Simulation summary

We ran TM on Fe2Co3Si in P-3m1 and found that its magnetic moment is 10.12 μB per formula unit.
We ran r²SCAN+rVV10 on ZnCrReO6 in P42nm and found that its magnetic moment is 0.00 μB per formula unit.
When CoV2O5F2 in C2/c is calculated with r²SCAN+U, the magnetic moment is 0.00 μB per formula unit.
We ran DFT (PBEsol) on TiMnSn2O8 in Immm (remark: another spin order may be lower) and found that its magnetic moment is 3.0 μB per formula unit.
We ran r²SCAN+rVV10 on CaGe2S2 in R-3m and found that its magnetic moment is 0.00 μB per formula unit.
When Cs2Zn3NpF12 in R-3m is calculated with r²SCAN+U, the magnetic moment is 3.00 μB per formula unit.
When Fr2CeI4Br2 in C2/m is calculated with r²SCAN+rVV10, the magnetic moment is 0.00 μB per formula unit.
When Ti4Co3Pd in R-3m is calculated with DFT (PBEsol), the magnetic moment is 1.42 μB per formula unit.
When Li3Zn2Sn4 in P6_3/mmc is calculated with r2SCAN meta-GGA, the magnetic moment is 0.00 μB per formula unit.
We ran r²SCAN+rVV10 on La2(N2)(CN2) in R-3m and found that its magnetic moment is 0.00 μB per formula unit.
We ran HSE06 hybrid DFT on inverse Heusler Mn2CoAl (remark: doubtful) and found that its magnetic moment is 1.97 μB per formula unit.
We ran r²SCAN+rVV10 on SrMg2H6 in P4/mmm and found that its magnetic moment is 0.00 μB per formula unit.
When Ir2O5 in C2/c is calculated with r²SCAN+rVV10, the magnetic moment is 0.00 μB per formula unit.
When TlCl3 in P-62c is calculated with r²SCAN+rVV10, the magnetic moment is 0.00 μB per formula unit.
When Sn3SeS2 in P2_1 is calculated with HSE06 hybrid DFT, the magnetic moment is 0.00 μB per formula unit.
We ran v2-sregTM on BaCoCu2 in R-3m (remark: another spin order may be lower) and found that its magnetic moment is 1.39 μB per formula unit.